First-principles data

[LDA] monoclinic ZrTi3Si3Ge in Pm: cell volume (8 atoms) = 122.0 Å³
[r²SCAN] trigonal Sc-Pd-Cu compound Sc3Pd2Cu in P-3m1: conventional cell volume = 211.2 Å³, number of atoms in the cell = 12
[r²SCAN] SrInAl2As in P3m1: unit cell volume = 128.8 Å³, number of atoms in the cell = 5
[r²SCAN] orthorhombic ruthenium silicide Ru2Si in Pnma: cell volume V (12 atoms) = 155.8 Å³, volume per atom = 12.98 Å³